Calculated properties

With r2SCAN meta-GGA, we obtain for Ta2Nb2C3 [C2/m] a resistivity times mean free path along worst axis of 15.6 ×10⁻¹⁶ Ω m².
Calculations on Sc2Mg2AuHgZn2 [P-4m2] with r2SCAN meta-GGA yield a resistivity times mean free path along worst axis of 20.5 ×10⁻¹⁶ Ω m².
Calculations on La2SnSe5 [Pbam] with r2SCAN+rVV10 yield a resistivity times mean free path along worst axis of 613 ×10⁻¹⁶ Ω m².
With r2SCAN meta-GGA, we obtain for TaOs3Be8 [P3m1] a resistivity times mean free path along worst axis of 36.7 ×10⁻¹⁶ Ω m².